GaYZn (P63mc, no. 186)
functional: HSE12
lowest optical phonon at the zone centre (negative if imaginary): 113.5 cm⁻¹

CHfSeZr (P-6m2, no. 187)
functional: PET-OMAD-S (machine-learned potential)
lowest optical phonon at the zone centre (negative if imaginary): 79.45 cm⁻¹

BaAu2Ga2 (I4/mmm)
functional: PBEsol
lowest optical phonon at the zone centre (negative if imaginary): 58.89 cm⁻¹

Al2As5BGa2 (R3m, no. 160)
functional: PBEsol
lowest optical phonon at the zone centre (negative if imaginary): 43.90 cm⁻¹